1. CsBC [P-6m2]: mBEEF unit cell volume (Z = 1) 45.38 Å³